* Ca3Cu4Si4 [Immm], (114) surface, ending in Si over Si and CaCu: DFT (r2SCAN) work function 3.83 eV
* NaPdO$_{6}$I [P312], (11-20) facet, 7.7 Å thick film: WC work function 6.24 eV
* Th$_{4}$CoPd$_{14}$In [C2/m], (001) facet: DFT (r2SCAN) work function 4.12 eV
* A15 niobium-germanium [Pm-3n], (100) facet: r2SCAN+rVV10 work function 3.83 eV
* ZrTiAs [I4/mmm], (100) facet, 3.7 Å thick film: HISS work function 3.64 eV
* rock-salt lanthanum antimonide [Fm-3m], (100) facet: DFT (PBEsol) work function 3.91 eV
* Fe2Pt3Ni [P4/mmm], (110) surface, 7.6 Å film: DFT (r2SCAN) work function 4.99 eV
* TaWS$_{2}$Se$_{2}$ [Cm], atomically thin sheet, number of layers: 3: optB88-vdW (remark: doubtful) work function 5.99 eV
* FeCoP [F-43m], (210) surface: DFT (r2SCAN) work function 4.48 eV
* τ-boride Co$_{20}$Al$_{3}$B$_{6}$, (111) facet, top layer Co, then Co$_{6}$Al: DFT (r2SCAN) work function 4.78 eV
* Ti6Co16Si7 [Fm-3m], (100) surface, ending in Ti4Si3 over 4 Co: DFT (r2SCAN) work function 3.89 eV
* Zr$_{4}$SnC$_{2}$Sb [P-6m2], (11-20) facet, 6.7 Å thick film: DFT (r2SCAN) work function 3.40 eV
* Sr2Ag2In [P4/mbm], (101) surface, 9.4 Å film: DFT (LDA) work function 2.09 eV
* Ta$_{2}$Co [I4/mcm], (101) facet, top layer Ta, then Co: DFT (r2SCAN) work function 4.32 eV
* Zr$_{5}$C$_{4}$ [R-3m], (10-14) facet, top layer Zr (out of ZrC), then C (out of ZrC), Zr (out of ZrC), C (out of ZrC) and Zr: DFT (r2SCAN) work function 3.53 eV
* Mo$_{2}$AlC [R3m], (0001) facet, top layer Al, then Mo: DFT (r2SCAN) work function 4.46 eV
* BaZnSb$_{2}$ [I4/mmm], (105) facet: DFT (r2SCAN) work function 3.47 eV
* SrMgSi$_{2}$ [Pnma], (001) facet, top layer half a plane of Mg, then Mg and Si: DFT (r2SCAN) work function 3.69 eV
* Ti$_{5}$CN$_{4}$ [R-3m], (10-110) facet, top layer Ti$_{5}$CN$_{4}$, then Ti$_{5}$CN$_{4}$: DFT (r2SCAN) work function 2.99 eV
* niobium trisulfide-HP [P2$_{1}$/m], (201) facet: r2SCAN+rVV10 work function 4.98 eV
* Pt2PdNi6 [P42/mnm], (100) surface, 3.8 Å film: optPBE-vdW work function 4.94 eV
* LuCr$_{4}$Al$_{8}$ [I4/mmm], (101) facet, top layer half a plane of Al, then Al and Cr$_{2}$Al$_{2}$: DFT (r2SCAN) work function 4.36 eV
* Zr$_{4}$NbC$_{5}$ [I4/mmm], (101) facet, top layer half a plane of Zr, then C and Nb: DFT (r2SCAN) work function 3.51 eV
* Y$_{10}$In$_{3}$Sn$_{3}$ [P-62m], (0001) facet, top layer half a plane of Y, then Y$_{3}$In$_{3}$: DFT (r2SCAN) work function 3.06 eV
* MgSc$_{3}$Fe$_{2}$ [P4/mmm], (110) facet, 6.6 Å thick film: hybrid DFT (HSE06) work function 3.73 eV
* Ta$_{2}$WRe [Fm-3m], (111) facet: DFT (r2SCAN) work function 3.92 eV
* ScAgAl$_{2}$ [Pnma], (001) facet: DFT (r2SCAN) work function 3.70 eV
* BaRhSn$_{4}$ [Cmcm], (041) facet: DFT (r2SCAN) work function 3.66 eV
* Y2Ir2Si [C2/c], (110) surface: DFT (r2SCAN) work function 2.73 eV
* Co$_{3}$ZnGa$_{2}$ [P4/mmm], (100) facet, top layer half a plane of ZnGa$_{2}$, then 3 Co: DFT (r2SCAN) work function 4.29 eV
* Hf$_{2}$ZnN [P6$_{3}$/mmc], (10-11) facet: r2SCAN+rVV10 work function 3.84 eV
* Au2ZrAl [Fm-3m], (100) surface, ending in ZrAl over 2 Au: DFT (r2SCAN) work function 3.75 eV